Simulation summary

At the r2SCAN meta-GGA level, Be2C [Fm-3m] shows a unit cell volume of 80.64 Å³ and a number of atoms in the cell of 12.